Simulation summary

hybrid DFT (HSE06) run on TlNpVO6 [C2] finished: size of the largest magnetic moment inside any neptunium atomic sphere = 0.81 μ_B
hybrid DFT (HSE06) run on (NH4)2TiF5 [Pnma] finished: size of the largest magnetic moment inside any titanium atomic sphere = 0.69 μ_B
hybrid DFT (HSE06) run on HgCoV2O7 [C2] finished: size of the largest magnetic moment inside any cobalt atomic sphere = 2.63 μ_B
hybrid DFT (HSE06) run on CoFePaO6 [P42nm] finished: size of the largest magnetic moment inside any iron atomic sphere = 4.01 μ_B, size of the largest magnetic moment inside any cobalt atomic sphere = 1.23 μ_B
hybrid DFT (HSE06) run on NiPuF6 [R-3] finished: size of the largest magnetic moment inside any plutonium atomic sphere = 3.54 μ_B, size of the largest magnetic moment inside any nickel atomic sphere = 1.77 μ_B
hybrid DFT (HSE06) run on Ba2DyUO6 [I4/m] (remark: 4f moments left out) finished: size of the largest magnetic moment inside any uranium atomic sphere = 0.88 μ_B
hybrid DFT (HSE06) run on AgPdBr4 [C2/c] finished: size of the largest magnetic moment inside any palladium atomic sphere = 0.53 μ_B, size of the largest magnetic moment inside any bromine atomic sphere = 0.15 μ_B
hybrid DFT (HSE06) run on lukechangite-(Ce) (Na3Ce2(CO3)4F) finished: size of the largest magnetic moment inside any cerium atomic sphere = 0.94 μ_B